DFT results

- D03 FeCo3: DFT-r2SCAN absorption cross section per unit volume of a small sphere in water from 400 to 700 nm 16 μm²/μm³, absorption cross section per unit volume of a small sphere in water from 700 to 1350 nm 5.7 μm²/μm³
- PdZn2Al6 (#71): DFT-r2SCAN absorption cross section per unit volume of a small sphere in water from 400 to 700 nm 7.3 μm²/μm³, absorption cross section per unit volume of a small sphere in water from 700 to 1350 nm 8.1 μm²/μm³
- TiIr5 (#65): DFT-r2SCAN absorption cross section per unit volume of a small sphere in water from 400 to 700 nm 7.3 μm²/μm³, absorption cross section per unit volume of a small sphere in water from 700 to 1350 nm 2.9 μm²/μm³
- SrRh2Cu4 (#139): DFT-r2SCAN absorption cross section per unit volume of a small sphere in water from 400 to 700 nm 17 μm²/μm³, absorption cross section per unit volume of a small sphere in water from 700 to 1350 nm 5.7 μm²/μm³
- Ti2TaRh3 (P4/mmm): DFT-r2SCAN absorption cross section per unit volume of a small sphere in water from 400 to 700 nm 11 μm²/μm³, absorption cross section per unit volume of a small sphere in water from 700 to 1350 nm 5.0 μm²/μm³
- Ti2NiGa3 (#25): DFT-r2SCAN absorption cross section per unit volume of a small sphere in water from 400 to 700 nm 12 μm²/μm³, absorption cross section per unit volume of a small sphere in water from 700 to 1350 nm 4.9 μm²/μm³
- AgSnTe3 (#12): r2SCAN+rVV10 absorption cross section per unit volume of a small sphere in water from 400 to 700 nm 16 μm²/μm³, absorption cross section per unit volume of a small sphere in water from 700 to 1350 nm 4.8 μm²/μm³
- Sr3Zn4Ge4 (Immm): DFT-r2SCAN absorption cross section per unit volume of a small sphere in water from 400 to 700 nm 11 μm²/μm³, absorption cross section per unit volume of a small sphere in water from 700 to 1350 nm 6.3 μm²/μm³
- SrNi2P (#166): DFT-r2SCAN absorption cross section per unit volume of a small sphere in water from 400 to 700 nm 26 μm²/μm³, absorption cross section per unit volume of a small sphere in water from 700 to 1350 nm 6.4 μm²/μm³
- Ta4AlC2P (#187): DFT-r2SCAN absorption cross section per unit volume of a small sphere in water from 400 to 700 nm 12 μm²/μm³, absorption cross section per unit volume of a small sphere in water from 700 to 1350 nm 5.7 μm²/μm³
- ScPd5 (Cmmm): DFT-r2SCAN absorption cross section per unit volume of a small sphere in water from 400 to 700 nm 13 μm²/μm³, absorption cross section per unit volume of a small sphere in water from 700 to 1350 nm 4.9 μm²/μm³
- BaOsGa3 (#221): DFT-r2SCAN absorption cross section per unit volume of a small sphere in water from 400 to 700 nm 7.6 μm²/μm³, absorption cross section per unit volume of a small sphere in water from 700 to 1350 nm 5.2 μm²/μm³
- CaZnGe (#194): DFT-r2SCAN absorption cross section per unit volume of a small sphere in water from 400 to 700 nm 16 μm²/μm³, absorption cross section per unit volume of a small sphere in water from 700 to 1350 nm 1.9 μm²/μm³
- VZn (#123): DFT-r2SCAN absorption cross section per unit volume of a small sphere in water from 400 to 700 nm 7.5 μm²/μm³, absorption cross section per unit volume of a small sphere in water from 700 to 1350 nm 5.0 μm²/μm³
- NbRuRhSn (#119): DFT-r2SCAN absorption cross section per unit volume of a small sphere in water from 400 to 700 nm 7.4 μm²/μm³, absorption cross section per unit volume of a small sphere in water from 700 to 1350 nm 3.1 μm²/μm³
- Ba3AgGa2 (#65): DFT-r2SCAN absorption cross section per unit volume of a small sphere in water from 400 to 700 nm 30 μm²/μm³, absorption cross section per unit volume of a small sphere in water from 700 to 1350 nm 6.2 μm²/μm³
- SrPd4P2 (#136): DFT-r2SCAN absorption cross section per unit volume of a small sphere in water from 400 to 700 nm 23 μm²/μm³, absorption cross section per unit volume of a small sphere in water from 700 to 1350 nm 6.4 μm²/μm³
- Ca2ScPd4Ga3 (P-4m2): DFT-r2SCAN absorption cross section per unit volume of a small sphere in water from 400 to 700 nm 27 μm²/μm³, absorption cross section per unit volume of a small sphere in water from 700 to 1350 nm 5.4 μm²/μm³
- Ca3Pd2Ge4 (#12): DFT-r2SCAN absorption cross section per unit volume of a small sphere in water from 400 to 700 nm 18 μm²/μm³, absorption cross section per unit volume of a small sphere in water from 700 to 1350 nm 6.5 μm²/μm³
- Fe2TiIn (#123): DFT-r2SCAN absorption cross section per unit volume of a small sphere in water from 400 to 700 nm 17 μm²/μm³, absorption cross section per unit volume of a small sphere in water from 700 to 1350 nm 5.4 μm²/μm³
- Ca3Ag2InAl6 (#166): DFT-r2SCAN absorption cross section per unit volume of a small sphere in water from 400 to 700 nm 16 μm²/μm³, absorption cross section per unit volume of a small sphere in water from 700 to 1350 nm 5.0 μm²/μm³
- BaPdPtBi2 (#11): r2SCAN+rVV10 absorption cross section per unit volume of a small sphere in water from 400 to 700 nm 22 μm²/μm³, absorption cross section per unit volume of a small sphere in water from 700 to 1350 nm 7.4 μm²/μm³
- Zr2Cu4Zn5 (#69): DFT-r2SCAN absorption cross section per unit volume of a small sphere in water from 400 to 700 nm 17 μm²/μm³, absorption cross section per unit volume of a small sphere in water from 700 to 1350 nm 3.5 μm²/μm³
- Pd3Te2 (#155): DFT-r2SCAN absorption cross section per unit volume of a small sphere in water from 400 to 700 nm 26 μm²/μm³, absorption cross section per unit volume of a small sphere in water from 700 to 1350 nm 5.4 μm²/μm³
- NaPdH3 (#221): DFT-r2SCAN absorption cross section per unit volume of a small sphere in water from 400 to 700 nm 27 μm²/μm³, absorption cross section per unit volume of a small sphere in water from 700 to 1350 nm 7.5 μm²/μm³
- Ca3Rh2Zn3 (#63): DFT-r2SCAN absorption cross section per unit volume of a small sphere in water from 400 to 700 nm 23 μm²/μm³, absorption cross section per unit volume of a small sphere in water from 700 to 1350 nm 6.2 μm²/μm³
- LaMg2Ga6 (#191): DFT-r2SCAN absorption cross section per unit volume of a small sphere in water from 400 to 700 nm 11 μm²/μm³, absorption cross section per unit volume of a small sphere in water from 700 to 1350 nm 5.0 μm²/μm³
- La4NiZn (F-43m): DFT-r2SCAN absorption cross section per unit volume of a small sphere in water from 400 to 700 nm 17 μm²/μm³, absorption cross section per unit volume of a small sphere in water from 700 to 1350 nm 3.2 μm²/μm³
- La2CoIrN (#123): DFT-r2SCAN absorption cross section per unit volume of a small sphere in water from 400 to 700 nm 17 μm²/μm³, absorption cross section per unit volume of a small sphere in water from 700 to 1350 nm 5.0 μm²/μm³
- La2Ga5Al (#38): DFT-r2SCAN absorption cross section per unit volume of a small sphere in water from 400 to 700 nm 14 μm²/μm³, absorption cross section per unit volume of a small sphere in water from 700 to 1350 nm 3.1 μm²/μm³
- Sc3NiPt2 (#123): DFT-r2SCAN absorption cross section per unit volume of a small sphere in water from 400 to 700 nm 28 μm²/μm³, absorption cross section per unit volume of a small sphere in water from 700 to 1350 nm 6.4 μm²/μm³
- SrAuGa2Al (#44): DFT-r2SCAN absorption cross section per unit volume of a small sphere in water from 400 to 700 nm 15 μm²/μm³, absorption cross section per unit volume of a small sphere in water from 700 to 1350 nm 6.1 μm²/μm³